strontium mercury neptunium sulfide (Sr2HgNpS5) [Cmc2_1] was studied in r2SCAN+rVV10, where its Np atomic magnetic moment μ(Np) equals 2.92 Bohr magnetons.
WCo7 intermetallic [P-6m2] was studied in r²SCAN, where its average QTAIM charge of W equals 0.65 e and its average QTAIM charge of Co equals -0.09 e.
Ta2Fe4GaAl intermetallic [P4/mmm] was studied in HSE, where its theoretical band gap equals 1.7 eV.
manganese fluoride (Mn2F5) [Cmmm] was studied in r2SCAN+U, where its bulk modulus equals 86 GPa.